Simulation summary

Crystal, Symmetry, Method, C_V at 50 K [J/(mol K)], C_V at 100 K [J/(mol K)], C_V at 200 K [J/(mol K)], C_V at 298 K [J/(mol K)], C_V at 600 K [J/(mol K)], C_V at 1000 K [J/(mol K)]
LaCrSbO6, Cc, r2SCAN+U, 27.9, 67.5, 130.5, 167.4, 207.0, 217.8
Zr5Ga2C3, No. 166, r²SCAN, 44, 108, 175, 207, 237, 245
Na5Zr2F13, No. 12, r²SCAN, 86, 220, 370, 430, 480, 492
ZnFeCrO4 spinel, No. 74, r2SCAN+U, 12.6, 43.4, 100.1, 130.9, 161.7, 169.4
TlSn2Cl5, I4/mcm, r2SCAN+rVV10, 103.2, 157.6, 186.4, 193.6, 197.6, 199.2
ordered Mg0.2Cd0.8S, No. 82, r2SCAN+rVV10, 15.8, 28.2, 41.4, 45.6, 48.8, 49.4
C6H4CuN5, No. 2, r2SCAN+rVV10, 32, 70, 118, 162, 266, 328
CdGeN2, Pna21, r²SCAN, 14.8, 33.2, 58.0, 73.6, 91.2, 96.4
Ba2Ag2SbP, No. 187, r2SCAN+rVV10, 78.6, 121.2, 141.0, 145.8, 148.8, 149.4
RbPSe2S, No. 71, r2SCAN+rVV10, 54.5, 80.0, 103.0, 112.5, 121.5, 123.5
ordered SiSe1.5S0.5, No. 8, r2SCAN+rVV10, 23.1, 38.7, 56.7, 64.8, 72.0, 73.8
Y2Te2S, No. 72, r2SCAN+rVV10, 51.5, 89.5, 113.0, 119.0, 123.0, 124.0
CdGaPS, No. 160, r²SCAN, 26.8, 52.0, 80.4, 90.0, 97.2, 98.8
Li3P7, No. 19, r²SCAN, 40, 96, 177, 210, 239, 245
K5AgBi2, No. 166, r2SCAN+rVV10, 128.0, 174.4, 192.8, 196.0, 198.4, 199.2
Sr3ZnPdO6, No. 167, r²SCAN, 43, 113, 192, 228, 261, 270